With r2SCAN+U, we obtain for CoGaTeO₆ [P4₂nm] (remark: without LO-TO splitting) a top zone-centre optical mode of 802 cm⁻¹.

Calculations on gamma-ZrH (+1.6% (001) biaxial strain) with LDA (remark: without LO-TO splitting) yield a top zone-centre optical mode of 1347 cm⁻¹.

Calculations on RuCu3Al2 [Cmmm] with r2SCAN (remark: without LO-TO splitting) yield a top zone-centre optical mode of 348 cm⁻¹.

Calculations on H₄GeNCl₃ [R3] (external pressure of 2 GPa) with MACE-MPA-0+D3(BJ) (machine-learned potential) (remark: without LO-TO splitting) yield a top zone-centre optical mode of 3307 cm⁻¹.

Calculations on Pt₅Au [P4/mmm] with SevenNet-0 (machine-learned potential) (remark: without LO-TO splitting) yield a top zone-centre optical mode of 128 cm⁻¹.

With AM05, we obtain for chalcopyrite AgTlSe₂ [I-42d] (-2.25% (100) biaxial strain) (remark: without LO-TO splitting) a top zone-centre optical mode of 178 cm⁻¹.

Calculations on BaNi(PO₄)₂ [P-3] with r2SCAN+U (remark: without LO-TO splitting) yield a top zone-centre optical mode of 1091 cm⁻¹.

With r2SCAN, we obtain for Cs₂GeCl₅I [I4mm] (+1.5% (110) biaxial strain) (remark: without LO-TO splitting) a top zone-centre optical mode of 297 cm⁻¹.

With r2SCAN+D3(BJ), we obtain for CuC₂NH₂Br [P-1] (+1.2% (010) biaxial strain) (remark: without LO-TO splitting) a top zone-centre optical mode of 3191 cm⁻¹.

Calculations on Na₃PTe₄ [I-43m] with SevenNet-l3i5 (machine-learned potential) (remark: without LO-TO splitting) yield a top zone-centre optical mode of 324 cm⁻¹.

With PBEsol, we obtain for Rb3NbO4 [Imm2] (remark: without LO-TO splitting) a top zone-centre optical mode of 828 cm⁻¹.

Calculations on GdTiMoO₆ [P2₁2₁2₁] with r2SCAN+U (remark: without LO-TO splitting) yield a top zone-centre optical mode of 829 cm⁻¹.

With PET-OMat-S (machine-learned potential), we obtain for Co2NiIn2 [R3m] (remark: without LO-TO splitting) a top zone-centre optical mode of 210 cm⁻¹.

With PBEsol, we obtain for B2PSb [P-4m2] (+2.25% shear strain between [110] and [001]) (remark: without LO-TO splitting) a top zone-centre optical mode of 707 cm⁻¹.

Calculations on RbTbS₂ [R-3m] with r2SCAN+rVV10 (remark: without LO-TO splitting) yield a top zone-centre optical mode of 278 cm⁻¹.

Calculations on PdAlTe₄ [C2/m] (-2.4% (001) biaxial strain, out-of-plane dimension fixed) with PET-OMAD-S (machine-learned potential) (remark: without LO-TO splitting) yield a top zone-centre optical mode of 296 cm⁻¹.

With PET-OMat-S (machine-learned potential), we obtain for CdCrRh₂ [P4/mmm] (remark: without LO-TO splitting) a top zone-centre optical mode of 271 cm⁻¹.

Calculations on Ag6Pd [R-3] with HSE06 (remark: without LO-TO splitting) yield a top zone-centre optical mode of 154 cm⁻¹.

With PBEsol, we obtain for Sn8S3Se4Te [R3m] (remark: without LO-TO splitting) a top zone-centre optical mode of 212 cm⁻¹.

Calculations on Cu₂NiSiO₄ [P2/m] (under uniaxial strain of -0.8% in the [001] direction) with HSE06 (remark: without LO-TO splitting) yield a top zone-centre optical mode of 813 cm⁻¹.

With r2SCAN+rVV10, we obtain for AgBiSe₃ [Cmcm] (remark: without LO-TO splitting) a top zone-centre optical mode of 241 cm⁻¹.

With r2SCAN, we obtain for SrCrTeO₆ [P-31c] (remark: without LO-TO splitting) a top zone-centre optical mode of 723 cm⁻¹.

Calculations on Ba2Ta6O15(SeO3)2 [C2/m] with r2SCAN (remark: without LO-TO splitting) yield a top zone-centre optical mode of 1009 cm⁻¹.

With PBEsol, we obtain for CoAuIn [Imma] (remark: without LO-TO splitting) a top zone-centre optical mode of 267 cm⁻¹.